Simulation summary

crystal; symmetry; functional; remark; result
orthorhombic Au2Ga2Se3S; Fmm2; r2SCAN; -; "volume of the conventional unit cell 1032 Å³; number of formula units Z 4; volume per atom 32.25 Å³"
hexagonal Lu2Ni12P7; P-6; PET-OMAD-S (machine-learned potential); -; "volume of the unit cell 249.2 Å³; number of formula units Z 1; volume per atom 11.87 Å³"
Mo; Im-3m; SCAN; -; cell volume (2 atoms) 31.09 Å³
CoAg7; I4/mmm; PBEsol; -; volume of the unit cell (Z = 2) 255.5 Å³
VSe; P63/mmc; PBEsol; not the ground state; volume of the unit cell (4 atoms) 66.40 Å³
tetragonal La2IrAg; P4/mmm; HISS+SOC; -; unit cell volume (Z = 1) 100.5 Å³
cubic K2SnWO6; Fm-3m; r2SCAN; -; volume of the conventional unit cell (40 atoms) 505.2 Å³
tetragonal Cr2C; I4/mcm; PBEsol; -; volume of the conventional unit cell (Z = 4) 105.0 Å³
orthorhombic LuTe2; Pnnm; r2SCAN; -; "conventional cell volume (Z = 4) 406.3 Å³; volume per atom 33.86 Å³"
cubic AlF3; -; r²SCAN+D3(BJ); -; cell volume V (Z = 1) 47.02 Å³
orthorhombic Ti3BO; Pnma; r2SCAN; -; cell volume (Z = 4) 230.0 Å³
tetragonal K4InBr5; I4/m; vdW-DF-cx; -; "conventional cell volume (Z = 2) 713.6 Å³; volume per atom 35.68 Å³"
monoclinic ScLaRu2O6; C2/m; MACE-MPA-0 (machine-learned potential); -; "cell volume V 246.3 Å³; number of atoms in the cell 20; volume per atom 12.31 Å³"
rhombohedral Hf2ZrB6; R-3m; PET-OMAD-S (machine-learned potential); -; "unit cell volume (hexagonal axes) 266.4 Å³; number of formula units Z 3; volume per atom 9.866 Å³"
orthorhombic NiP; Pbca; r²SCAN+rVV10; -; unit cell volume (16 atoms) 198.2 Å³
rhombohedral Rh4As4Te3Se; R3; PET-OMAD-S (machine-learned potential); -; unit-cell volume (hexagonal axes, 36 atoms) 684.4 Å³